DFT results

compound & space group & functional & best-axis ρλ [×10⁻¹⁶ Ω m²] \\
\hline
Fe1 Mg3 Y4 & P4/mmm & r2SCAN & 18.9 \\